Q: What does r²SCAN give for type-B CoSi2 contact on Si(111), CoSi2(111)∥Si(111), with S dopant atoms on interfacial Si sites (2D concentration of 1.95×10¹⁴ atoms per cm²) (remark: a lone dopant may differ; an idealized interface; this method failed its lab check)?
A: The electron barrier change due to interface doping, Φ_Bn(doped) − Φ_Bn(clean) is -0.26 eV.